Crystal & Space group & Method & Result \\
\hline
RuFeLa & Imma, #74 & r2SCAN & La 5d contribution to N(E_F) in states per eV per La atom 0.45; La 4f contribution to N(E_F) in states per eV per La atom 0.057; Fe 3d contribution to N(E_F) in states per eV per Fe atom 0.50; Ru 4d contribution to N(E_F) in states per eV per Ru atom 0.62 \\
CrV5 & P63/mmc, #194 & PBEsol & atomic volume 13.0 Å³/atom \\